compound  symmetry  method  hole Fröhlich coupling constant  electron polaron coupling constant α
delafossite CuAlO2  R-3m  r²SCAN  2.0  0.93